* CuO3Y (Pnma, #62): r2SCAN+U with independent particles and r2SCAN+U's gap, at long wavelengths long-wave birefringence by independent particles 0.492, long-wave refractive index by independent particles 3.05